Computed values

According to r²SCAN+U+rVV10, monoclinic Fe2SnI8 [C2/m, no. 12] has an occupied I 5p band center relative to the valence band maximum of -1.87 eV.

At the r²SCAN+rVV10 level, triclinic RbPuGeSe4 [P-1, no. 2] shows an occupied Ge 4s band center relative to the valence band maximum of -9.93 eV, a Ge 4p orbital occupancy per atom of 2.3, a Se 4p orbital occupancy per atom of 4.5 and an occupied Se 4p band center relative to the valence band maximum of -2.47 eV.

At the r²SCAN+rVV10 level, rhombohedral HgSn2I4 [R-3m, no. 166] shows an occupied I 5p band center relative to the valence band maximum of -2.52 eV.

At the r²SCAN+rVV10 level, K3PuSb2Se6 [C2/m] shows an occupied Sb 5s band center relative to the valence band maximum of -8.19 eV, a Sb 5p orbital occupancy per atom of 2.3, a Se 4p orbital occupancy per atom of 4.7 and an occupied Se 4p band center relative to the valence band maximum of -2.44 eV.

At the r²SCAN+rVV10 level, monoclinic MgSnAsP [Cc, no. 9] shows an occupied As 4p band center relative to the valence band maximum of -1.98 eV, a P 3p orbital occupancy per atom of 4.2 and an occupied P 3p band center relative to the valence band maximum of -2.21 eV.

According to r²SCAN+rVV10, rhombohedral TaHTeSe [R3m, no. 160] has an occupied Te 5p band center relative to the valence band maximum of -2.49 eV, a Se 4p orbital occupancy per atom of 4.4 and an occupied Se 4p band center relative to the valence band maximum of -2.75 eV.

According to r²SCAN, monoclinic Na3U2VSe6 [C2/m, no. 12] has an occupied Se 4p band center relative to the valence band maximum of -3.27 eV.

According to r²SCAN+rVV10, monoclinic CsTlCdSe2 [C2/m, no. 12] has an occupied Cd 4d band center relative to the valence band maximum of -8.01 eV, a Se 4p orbital occupancy per atom of 5.0 and an occupied Se 4p band center relative to the valence band maximum of -1.63 eV.